1L-HfS2/1L-SnSb2Te4 by r²SCAN+rVV10 (remark: unreliable, as it has next to no gap) → binding energy per unit area 14.2 meV/Å², vertical distance between the layers 3.46 angstrom, interface dipole energy 0.244 eV
GaGeTe on PbI2 by r²SCAN+rVV10 → binding energy per unit area 9.92 meV/Å², vertical distance between the layers 3.80 angstrom
1L-MgI2/1L-HfNCl by r²SCAN+rVV10 → binding energy per unit area 10.5 meV/Å², vertical distance between the layers 3.55 angstrom, interface dipole energy 0.0349 eV
Mo0.5W0.5Se2 on BiITe by r²SCAN+rVV10 → binding energy per unit area 14.08 meV/Å², vertical distance between the layers 3.626 angstrom
PtSTe on MoTe2 by r²SCAN+rVV10 → binding energy per unit area 15.69 meV/Å², vertical distance between the layers 3.878 angstrom, interface dipole energy -0.018 eV
1L-WSeTe/1L-WSSe by r²SCAN+rVV10 → binding energy per unit area 17.88 meV/Å², vertical distance between the layers 3.771 angstrom, interface dipole energy -0.032 eV
1L-MoxW1−xTe2 (x = 0.75)/1L-WTeSe by r²SCAN+rVV10 → binding energy per unit area 17.41 meV/Å², vertical distance between the layers 3.696 angstrom, interface dipole energy -0.06 eV
ZrS3 on Sb2Te2Se by r²SCAN+rVV10 → binding energy per unit area 15.63 meV/Å², vertical distance between the layers 3.514 angstrom, interface dipole energy 0.042 eV
1L-PtTeS/1L-GaSe by r²SCAN+rVV10 → binding energy per unit area 13.83 meV/Å², vertical distance between the layers 3.37 angstrom, interface dipole energy 0.249 eV
1L-SnS/1L-MoTe2 by r²SCAN+rVV10 → binding energy per unit area 19.6 meV/Å², vertical distance between the layers 3.57 angstrom, interface dipole energy 0.0223 eV
ZrSeS on antimonene by r²SCAN+rVV10 (remark: unreliable, as it has next to no gap) → binding energy per unit area 12.95 meV/Å², vertical distance between the layers 3.474 angstrom, interface dipole energy 0.222 eV
1L-CdCl2/1L-BiClTe by r²SCAN+rVV10 → binding energy per unit area 9.46 meV/Å², vertical distance between the layers 3.55 angstrom, interface dipole energy -0.0519 eV
1L-WSeS/1L-PdS2 by r²SCAN+rVV10 → binding energy per unit area 16.54 meV/Å², vertical distance between the layers 3.247 angstrom, interface dipole energy 0.035 eV
1L-LaOBr/1L-BiI3 by r²SCAN+rVV10 → binding energy per unit area 8.87 meV/Å², vertical distance between the layers 3.66 angstrom, interface dipole energy -0.0251 eV
1L-SnS2/1L-WS2 by r²SCAN+rVV10 → binding energy per unit area 15.0 meV/Å², vertical distance between the layers 3.40 angstrom, interface dipole energy -0.00849 eV
1L-In2Se3-oct/1L-phosphorene by r²SCAN+rVV10 (remark: unreliable, as it has next to no gap) → binding energy per unit area 15.91 meV/Å², vertical distance between the layers 3.415 angstrom, interface dipole energy 0.323 eV